First-principles data

r2SCAN + SOC predicts that holes in Ba2La(CO3)3F in P21/m has a highest power factor over relaxation time (300 K) of 4.6 ×10¹⁰ W/(m K² s), a highest power factor over relaxation time (600 K) of 8.0 ×10¹⁰ W/(m K² s) and a highest power factor over relaxation time (900 K) of 11 ×10¹⁰ W/(m K² s).

r²SCAN gives BaMg3Ag2 in C2/m a mean Bader charge (Ba) of 1.22 e, a mean Bader charge (Mg) of 1.15 e and a mean Bader charge (Ag) of -2.34 e.

HSE06 gives tetragonal Ni2AuCu3 in P4/mmm, #123 a calculated band gap of 0.00 eV.

r2SCAN+rVV10 gives orthorhombic ReF6 a sizes of spin moments (with spin-orbit coupling, Re) of 0.39 μB and a net spin moment (with spin-orbit coupling) of 0.90 μB per formula unit.